lithium antimonate (R-3) by the study of doping limits (r2SCAN, against HSE06's band edges) -> n-type dopability limit below the conduction-band minimum (CBM) -0.02 eV